DFT results

FeRh4ZnGa2 (P4/mmm)
functional: DFT (r2SCAN)
electrons per atom (filled shells, Fe 3d): 6.4
band centre from the Fermi level (filled shells, Fe 3d): -3.96 eV
electrons per atom (filled shells, Rh 4d): 8.5
band centre from the Fermi level (filled shells, Rh 4d): -2.78 eV
electrons per atom (filled shells, Zn 3d): 10
band centre from the Fermi level (filled shells, Zn 3d): -7.30 eV

Ba2CaCu2ZnO6 (P4/mmm)
functional: r2SCAN+U
electrons per atom (filled shells, O 2p): 5.3
band centre from the valence band top (filled shells, O 2p): -2.66 eV

Fr2TlBiCl6 (P2_1/c)
functional: r2SCAN+rVV10
electrons per atom (filled shells, Tl 6s): 1.9
band centre from the valence band top (filled shells, Tl 6s): -3.75 eV
electrons per atom (filled shells, Tl 6p): 0.8
electrons per atom (filled shells, Bi 6s): 2.0
band centre from the valence band top (filled shells, Bi 6s): -9.87 eV
electrons per atom (filled shells, Bi 6p): 1.9

Na2CdOTe (P4/mmm)
functional: DFT (r2SCAN)
electrons per atom (filled shells, Cd 4d): 9.9
band centre from the valence band top (filled shells, Cd 4d): -8.04 eV
electrons per atom (filled shells, O 2p): 5.3
band centre from the valence band top (filled shells, O 2p): -1.88 eV
electrons per atom (filled shells, Te 5s): 1.8
band centre from the valence band top (filled shells, Te 5s): -9.98 eV

Zr2CoRu (P4/mmm)
functional: DFT (r2SCAN)
electrons per atom (filled shells, Zr 4d): 3.0
band centre from the Fermi level (filled shells, Zr 4d): -2.57 eV
electrons per atom (filled shells, Co 3d): 7.8
band centre from the Fermi level (filled shells, Co 3d): -2.34 eV
electrons per atom (filled shells, Ru 4d): 7.4
band centre from the Fermi level (filled shells, Ru 4d): -2.73 eV

KCdPaCl6 (P-31c)
functional: r2SCAN+rVV10
electrons per atom (filled shells, K 3p): 6.0
band centre from the valence band top (filled shells, K 3p): -14.49 eV
electrons per atom (filled shells, Cd 4d): 10
band centre from the valence band top (filled shells, Cd 4d): -9.14 eV
electrons per atom (filled shells, Pa 6d): 2.0
electrons per atom (filled shells, Pa 5f): 1.9

BaLaIn6 (Pmm2)
functional: DFT (r2SCAN)
electrons per atom (filled shells, In 5s): 1.2
band centre from the Fermi level (filled shells, In 5s): -5.15 eV
electrons per atom (filled shells, In 5p): 2.0
band centre from the Fermi level (filled shells, In 5p): -2.72 eV

RbAg3TiSe4 (P-43m)
functional: r2SCAN+rVV10
electrons per atom (filled shells, Se 4p): 4.8
band centre from the valence band top (filled shells, Se 4p): -2.68 eV